Compound, Space group, System, Functional, Remark, Result
ZnGa2GeN4, #121, gallium antisite on the germanium site, HSE06, further charges may be stable, acceptor ionization energy (0/-) 0.31 eV; (0/-) level's depth below the conduction band minimum 2.68 eV
KLiYF5, P21/c, Ba on K's site, HSE06, -, (+/0) level relative to the valence band maximum 8.83 eV; donor ionization energy (+/0) 0.74 eV; acceptor ionization energy (0/-) 9.26 eV; (0/-) level's depth below the conduction band minimum 0.30 eV